We ran r2SCAN on Y2Co2In (space group Cmmm) and found that its minimum Co–Co interatomic distance is 2.22 Å, its Co–In nearest-neighbor distance is 2.92 Å and its Y–Co nearest-neighbor distance is 2.93 Å.